DFT results

At the r²SCAN level, Li₉B₁₈P in Amm2, #38 shows a cell volume (56 atoms) of 502.9 Å³ and a volume per atom of 8.980 Å³.